## CmVO4 (I41/amd)
r2SCAN results
net magnetic moment: 0.00 μB per formula unit

## SrCmVO₄ (Aem2, No. 39)
r2SCAN+U results
net magnetic moment: 5 μB per formula unit
Js: 0.63 T

## FeCm3O6 (Cmc21)
r2SCAN+U results
net magnetic moment: 0.00 μB per formula unit

## FrCm₂Cl₈ (Cmmm, No. 65)
r2SCAN+rVV10 results
net magnetic moment: 0.00 μB per formula unit